Simulation summary

DFT (r2SCAN) run on Pt3 Th7 (space group P6₃mc) finished: density = 12.96 g/cm³, energy above competing phases = -12 meV/atom, cohesive energy = 6.66 eV/atom, states at Fermi level = 1.12 per eV per atom
r2SCAN+D4 run on As1 B1 O3 (space group R3c) finished: density = 3.38 g/cm³, energy above competing phases = 74 meV/atom
DFT (r2SCAN) run on yttrium oxyorthogermanate (Y₂GeO₅) (space group C2/c) finished: density = 4.86 g/cm³, energy above competing phases = -2 meV/atom, cohesive energy = 6.47 eV/atom; vs lab value: Y2GeO5 (phase not stated): density 4.83 g/cm³
DFT (r2SCAN) run on Ge1 Li1 (space group P4/mmm) finished: density = 4.27 g/cm³, energy above competing phases = 47 meV/atom, cohesive energy = 2.98 eV/atom, states at Fermi level = 0.27 per eV per atom; vs lab value: Ge1 Li1 (I41/a): density 3.75 g/cm³
r2SCAN+rVV10 run on Dy1 Li1 S2 (space group R3̄m) finished: density = 4.79 g/cm³
DFT (r2SCAN) run on vanadium ferrite (Fe₂VO₄) (space group Pmma) finished: density = 5.07 g/cm³, energy above competing phases = 38 meV/atom, cohesive energy = 5.56 eV/atom, states at Fermi level = 0.38 per eV per atom
DFT (r2SCAN) run on H1 Ni3 Pt1 (space group Pm3̄m) finished: density = 12.56 g/cm³, energy above competing phases = 32 meV/atom, cohesive energy = 4.43 eV/atom, states at Fermi level = 0.89 per eV per atom
DFT (r2SCAN) run on KLuS2 (space group R-3m) finished: density = 4.68 g/cm³, energy above competing phases = -185 meV/atom, cohesive energy = 4.91 eV/atom
DFT (r2SCAN) run on Ce2 In1 Rh2 (space group P4/mbm) finished: density = 9.25 g/cm³, cohesive energy = 5.06 eV/atom, states at Fermi level = 1.33 per eV per atom
DFT (r2SCAN) run on lithium hexafluorobismuthate (LiBiF₆) (space group R3̄) finished: density = 5.19 g/cm³, energy above competing phases = -108 meV/atom, cohesive energy = 3.50 eV/atom
DFT (r2SCAN) run on U3P3S (space group R-3) finished: density = 9.54 g/cm³, energy above competing phases = 78 meV/atom, cohesive energy = 5.54 eV/atom, states at Fermi level = 0.49 per eV per atom
DFT (r2SCAN) run on Al1 Au1 Se2 (space group I4̄2d) finished: density = 6.55 g/cm³, energy above competing phases = 119 meV/atom, cohesive energy = 3.58 eV/atom
DFT (r2SCAN) run on AgCa2LaS4 (space group Cmmm) finished: density = 4.00 g/cm³, energy above competing phases = 73 meV/atom, cohesive energy = 4.83 eV/atom
DFT (r2SCAN) run on C1 N7 Ti5 (space group Pmmm) finished: density = 4.05 g/cm³, energy above competing phases = 57 meV/atom, cohesive energy = 6.41 eV/atom, states at Fermi level = 0.27 per eV per atom
r2SCAN+U run on NiCoFe4O8 (space group R3m) finished: density = 5.21 g/cm³, energy above competing phases = 68 meV/atom
DFT (r2SCAN) run on silver(II) sulfate (AgSO₄) (space group C2/c) finished: density = 4.04 g/cm³, energy above competing phases = -16 meV/atom, cohesive energy = 3.87 eV/atom
DFT (r2SCAN) run on ZnMoN2 (space group R3m) finished: density = 7.63 g/cm³, energy above competing phases = 26 meV/atom, cohesive energy = 4.58 eV/atom
DFT (r2SCAN) run on Au2 Ba1 C6 Cd1 N6 (space group P1) finished: density = 3.81 g/cm³, energy above competing phases = 322 meV/atom, cohesive energy = 5.22 eV/atom
r2SCAN+rVV10 run on C1 Cl2 Nb2 (space group R3̄m) finished: density = 5.32 g/cm³, cohesive energy = 6.03 eV/atom, states at Fermi level = 0.344 per eV per atom
DFT (r2SCAN) run on B2 C1 N2 (space group R3m) finished: density = 3.49 g/cm³, energy above competing phases = 157 meV/atom, cohesive energy = 6.86 eV/atom
r2SCAN+rVV10 run on Cs1 Cu3 Te2 (space group P3̄m1) finished: density = 4.85 g/cm³, energy above competing phases = 161 meV/atom, cohesive energy = 3.31 eV/atom
DFT (r2SCAN) run on Ba1 Ca1 Nb4 O8 (space group P2/c), without spin polarization finished: density = 5.97 g/cm³, cohesive energy = 6.63 eV/atom
DFT (PBEsol) run on technetium (Tc) (space group Fm3̄m) finished: density = 11.59 g/cm³, mean distance to the nearest neighbour = 2.707 Å, lattice constant a = 3.828 Å, mean distance from the Tc site to its 12 nearest neighbours = 2.707 Å; vs lab value: Tc (P63/mmc): density 11.46 g/cm³ (293 K, macroscopic)
DFT (r2SCAN) run on Co1 Cs3 O4 (space group I4̄2m) finished: density = 4.64 g/cm³, cohesive energy = 3.60 eV/atom